DFT results

BiCoTh in F-43m (temperature: 900, bands: hse06, carriers: holes, doping: 19) was studied in AMSET without the carriers' screening of phonons (r2SCAN's bands fitted to HSE06's, with spin-orbit coupling), where its S (AMSET, p = 10¹⁹ cm⁻³, T = 900 K) equals 540 uV/K, its (S²σ)_max for hole doping (AMSET, T = 900 K) equals 70.6 μW/(cm K²), its maximum p-type power factor along the best axis at 900 K from AMSET equals 70.6 μW/(cm K²), its p-type power factor anisotropy at 900 K (AMSET, best-axis peak over worst-axis value at the same doping) equals 1.0 and its dimensionless figure of merit at 900 K, optimized over hole concentration, for an assumed phonon thermal conductivity equals 2.31.